crystal & symmetry & system & method & remark & result \\
\hline
rhombohedral SrCaSe₂ & R3̄m & T/K = 300 & r²SCAN+rVV10 & - & median free path ℓ of the phonons that carry heat 29 nm; median group velocity of heat-carrying phonons 2.1 km/s; median phonon lifetime (heat-carrying modes) 13 ps \\
hexagonal TbPdTl & P6̄2m & - & DFT-r2SCAN & - & D(EF) 0.77 per eV per atom \\
CsSmSiS4 & P212121 & interstitial H & DFT-HSE06 & 4f levels left out & trap level Et − Ev (1+/1-) 2.51 eV; trap depth Ec − Et (1+/1-) 1.31 eV \\
hexagonal Hf₃Ir₂CuAl₃ & P6̄2m & - & DFT-r2SCAN & - & bulk modulus 170 GPa \\